First-principles data

Formula	Space group	Theory	Remark	Result
triclinic HfBa4N4	P-1	r2SCAN	-	magnetic moment 0.00 μB/formula unit
hexagonal PtPrSb	P63mc	r2SCAN	4f moments left out	magnetic moment 0.00 μB/formula unit
cotunnite-type MnF2	Pnma	HSE06	not the ground state	total spin moment 5.00 μB/formula unit
Fe3PtNi4	C2/m	r2SCAN	another spin order may be lower	net magnetic moment 11.95 μB/formula unit
Mg8Hg3BeS12	P1	r2SCANh	-	M_tot 0.00 μB per formula unit
monoclinic Zn(NO3)2·2H2O	P21/c	r2SCAN+rVV10	-	total spin moment per formula unit 0.00 μB
orthorhombic CrZrP	Pnma	PBE	-	magnetic moment 0.00 μB per formula unit
orthorhombic In3PtPrMg	Pmma	r2SCAN	another spin order may be lower	net magnetic moment 2.49 μB/formula unit
triclinic C2H6OSe	P-1	r2SCAN+D4	-	total magnetic moment 0.00 μB per formula unit
trigonal Fe3Cr5O14	P31m	PBE+U	another spin order may be lower	total spin moment per formula unit 20.00 μB
CaCu2Al	Pna21	PBEsol	-	net moment 0.00 μB/formula unit
Ti3AuN	Pm-3m	LDA	-	net moment 0.00 μB/formula unit
trigonal NeIn	P-3m1	rev-vdW-DF2	-	magnetic moment per formula unit 0.00 μB
HfBi2	I4/mcm	r2SCAN	-	magnetic moment 0.00 μB per formula unit
ZnThSnBr8	P222	optB86b-vdW	-	net moment 0.00 μB/formula unit
orthorhombic GaN	Pbam	r2SCAN	-	net magnetic moment 0.00 μB per formula unit
TlNiCl3	Pm-3m	r2SCAN+rVV10	-	total spin moment per formula unit 0.00 μB
cubic Li4SiSb3	Im-3m	r2SCAN	-	total magnetic moment per formula unit 0.00 μ_B
orthorhombic FeTh2B10	Pbam	r2SCAN	-	magnetic moment per formula unit 0.00 μB
tetragonal Nd5NaSe8	I-4	r2SCAN+rVV10	4f moments left out	magnetic moment per formula unit 0.00 μB
YScMnNiIr	I4/mmm	r2SCAN	-	magnetic moment 0.00 μB/formula unit
trigonal ScTlS2	P3m1	r2SCAN+rVV10	-	M_tot 0.00 μB per formula unit
Cs2AgBiCl6 double perovskite	Fm-3m	r2SCAN+rVV10	-	net moment per formula unit 0.00 μB
triclinic B6O7N5H11	P-1	HSE06+D3	-	total spin moment 0.00 μB per formula unit
A15 V3Ge	-	r2SCAN	the magnetic order is undecided	net magnetic moment 0.49 μB/formula unit
Tl2SeCl6	Fm-3m	HSEsol	-	net moment per formula unit 0.00 μB
monoclinic RhCuP2O7	P21	r2SCAN+rVV10	-	magnetic moment 0.00 μB per formula unit
ZnAlON	Pna21	r2SCAN	-	total spin moment per formula unit 0.00 μB
1T-HfSe2	P-3m1	r2SCAN+D4	-	net moment 0.00 μB/formula unit
rhombohedral CeCrB2O6	R-3	r2SCAN+U	-	net moment per formula unit 4.0 μB
quadruple perovskite Fe4Cu3CaO12	Im-3	r2SCAN+U	-	total spin moment per formula unit 0.00 μB
AlMn2B2 MAB phase	Cmmm	PBE	other calculations of this phase find no net moment	net magnetic moment 0.76 μB/formula unit